With r²SCAN+rVV10, we obtain for La8IrAs3Te4 [R-3m] an E_hull of 20 meV atom⁻¹, a cohesion energy of 5.53 eV/atom, a total DOS at the Fermi energy of 0.51 per eV per atom, a bare linear specific-heat coefficient γb of 19.0 mJ/(mol K²), a crystal density of 6.73 g cm⁻³ and a ΔEf with SOC of -1.733 eV/atom.
With r2SCAN, we obtain for tetragonal TaAl3 [I4/mmm, No. 139] an E_hull of 89 meV atom⁻¹, a cohesion energy of 4.96 eV/atom, a total DOS at the Fermi energy of 0.35 per eV per atom, a bare linear specific-heat coefficient γb of 3.28 mJ/(mol K²), a crystal density of 6.94 g cm⁻³ and a ΔEf with SOC of -0.276 eV/atom. As measured, TaAl3 (DO22, I4/mmm) has a cohesive energy of 4.79 eV per atom (derived from heat of formation). As measured, TaAl3 (tetragonal, I4/mmm) has a density of 6.74 g/cm³ (theoretical density).
With r2SCAN, we obtain for orthorhombic Sc6NbIn5 [Cmmm, No. 65] an E_hull of 29 meV atom⁻¹, a cohesion energy of 4.01 eV/atom, a total DOS at the Fermi energy of 0.73 per eV per atom, a bare linear specific-heat coefficient γb of 20.8 mJ/(mol K²) and a crystal density of 5.90 g cm⁻³.
Calculations on Pd5PtAg6 [Immm] with r2SCAN yield an E_hull of 30 meV atom⁻¹, a cohesion energy of 3.66 eV/atom, a total DOS at the Fermi energy of 0.35 per eV per atom, a bare linear specific-heat coefficient γb of 10.0 mJ/(mol K²), a crystal density of 11.87 g cm⁻³ and a ΔEf with SOC of -0.043 eV/atom.
Calculations on tetragonal LaPdBi2 [I4/mmm, No. 139] with r²SCAN+rVV10 yield an E_hull of 12 meV atom⁻¹, a cohesion energy of 4.25 eV/atom, a total DOS at the Fermi energy of 0.58 per eV per atom, a bare linear specific-heat coefficient γb of 5.44 mJ/(mol K²), a crystal density of 10.2 g cm⁻³ and a ΔEf with SOC of -0.801 eV/atom.
Calculations on CaAgAl [P-62m] with r2SCAN yield an E_hull of 28 meV atom⁻¹, a cohesion energy of 3.16 eV/atom, a total DOS at the Fermi energy of 0.47 per eV per atom, a bare linear specific-heat coefficient γb of 3.33 mJ/(mol K²) and a crystal density of 4.38 g cm⁻³.
With r2SCAN, we obtain for hexagonal CaGaAl [P-6m2, No. 187] an E_hull of 41 meV atom⁻¹, a cohesion energy of 3.28 eV/atom, a total DOS at the Fermi energy of 0.41 per eV per atom, a bare linear specific-heat coefficient γb of 2.88 mJ/(mol K²) and a crystal density of 3.32 g cm⁻³.
Calculations on YRh2Ga [P4/mmm] with r2SCAN yield an E_hull of 64 meV atom⁻¹, a cohesion energy of 5.29 eV/atom, a total DOS at the Fermi energy of 0.18 per eV per atom, a bare linear specific-heat coefficient γb of 1.68 mJ/(mol K²) and a crystal density of 9.21 g cm⁻³.
Calculations on Heusler ScPd2Sn [Fm-3m, No. 225] with r2SCAN yield an E_hull of 0.0 meV atom⁻¹, a cohesion energy of 4.76 eV/atom, a total DOS at the Fermi energy of 0.42 per eV per atom, a bare linear specific-heat coefficient γb of 4.00 mJ/(mol K²), a crystal density of 8.94 g cm⁻³ and a ΔEf with SOC of -0.883 eV/atom.
With r2SCAN, we obtain for tetragonal Zr2TiAu [P42/mmc, No. 131] an E_hull of 44 meV atom⁻¹, a cohesion energy of 5.21 eV/atom, a total DOS at the Fermi energy of 0.78 per eV per atom, a bare linear specific-heat coefficient γb of 7.32 mJ/(mol K²), a crystal density of 9.07 g cm⁻³ and a ΔEf with SOC of -0.366 eV/atom.
Calculations on orthorhombic ordered Ta0.5Nb0.5B [Amm2, No. 38] with r2SCAN yield an E_hull of 0.0 meV atom⁻¹, a cohesion energy of 7.56 eV/atom, a total DOS at the Fermi energy of 0.22 per eV per atom, a bare linear specific-heat coefficient γb of 1.04 mJ/(mol K²), a crystal density of 10.84 g cm⁻³ and a ΔEf with SOC of -0.871 eV/atom.
Calculations on tetragonal Ti2RuAl [P4/mmm, No. 123] with r2SCAN yield an E_hull of 92 meV atom⁻¹, a cohesion energy of 5.36 eV/atom, a total DOS at the Fermi energy of 0.69 per eV per atom, a bare linear specific-heat coefficient γb of 6.48 mJ/(mol K²) and a crystal density of 6.14 g cm⁻³.